Computed values

AuCsMnTe2 [Cmme], with the lattice vectors of CsAuHgTe2 by HSE => maximum local spin moment 4.676 Bohr magnetons